Computed values

At the r2SCAN+U+rVV10 level, MnO2 (manganese dioxide) in R-3m shows a depth of the opposite-spin VBM below the overall VBM of 0.19 eV and an opposite-spin CBM relative to the overall CBM of 0.63 eV. At the r2SCAN+U+rVV10 level, Pb2Cu3O2(NO3)2(SeO3)2 in Cmc21 shows a depth of the opposite-spin VBM below the overall VBM of 0.28 eV and an opposite-spin CBM relative to the overall CBM of 1.41 eV. At the r2SCAN+U level, TiV3O8 in Cc shows a depth of the opposite-spin VBM below the overall VBM of 2.20 eV and an opposite-spin CBM relative to the overall CBM of 0.84 eV. At the r²SCAN level, RbCr2PaO8 in C2/m shows a depth of the opposite-spin VBM below the overall VBM of 2.31 eV and an opposite-spin CBM relative to the overall CBM of 0.63 eV. According to r²SCAN, Eu2(C2O4)(HPO3)2·4H2O in P-1 has a depth of the opposite-spin VBM below the overall VBM of 0.14 eV and an opposite-spin CBM relative to the overall CBM of 3.60 eV. At the r2SCAN+U+rVV10 level, Cs4CoCl6 in Cc shows a depth of the opposite-spin VBM below the overall VBM of 0.01 eV and an opposite-spin CBM relative to the overall CBM of 1.36 eV. According to r2SCAN+U, ordered CeI0.5Cl2.5 in Pm has a depth of the opposite-spin VBM below the overall VBM of 0.67 eV and an opposite-spin CBM relative to the overall CBM of 0.88 eV. At the r2SCAN+U level, ordered CeBr0.5Cl2.5 in Pm shows a depth of the opposite-spin VBM below the overall VBM of 1.14 eV and an opposite-spin CBM relative to the overall CBM of 0.89 eV. At the r2SCAN+U level, GaVF6 in R-3 shows a depth of the opposite-spin VBM below the overall VBM of 3.28 eV and an opposite-spin CBM relative to the overall CBM of 1.29 eV. At the r2SCAN+rVV10 level, Tl4Ce3PuSe8 in R-3m shows a depth of the opposite-spin VBM below the overall VBM of 0.66 eV and an opposite-spin CBM relative to the overall CBM of 1.13 eV. According to r2SCAN+U, hureaulite (Mn5(HPO4)2(PO4)2·4H2O) has a depth of the opposite-spin VBM below the overall VBM of 0.36 eV and an opposite-spin CBM relative to the overall CBM of 0.11 eV. At the r2SCAN+U level, CsIn2NpBr6 in R3 shows a depth of the opposite-spin VBM below the overall VBM of 0.21 eV and an opposite-spin CBM relative to the overall CBM of 0.58 eV. According to r2SCAN+rVV10, PbGa2UCl8 in P2/m has a depth of the opposite-spin VBM below the overall VBM of 0.40 eV and an opposite-spin CBM relative to the overall CBM of 0.80 eV. According to r2SCAN+U, Na2SrCoV2O8 in P21/c has a depth of the opposite-spin VBM below the overall VBM of 0.17 eV and an opposite-spin CBM relative to the overall CBM of 0.36 eV. At the r2SCAN+U level, KZnPuBr6 in P-31c shows a depth of the opposite-spin VBM below the overall VBM of 1.05 eV and an opposite-spin CBM relative to the overall CBM of 1.21 eV. At the r2SCAN+U+rVV10 level, Cs3CuBr5 in I422 shows a depth of the opposite-spin VBM below the overall VBM of 0.02 eV and an opposite-spin CBM relative to the overall CBM of 4.05 eV.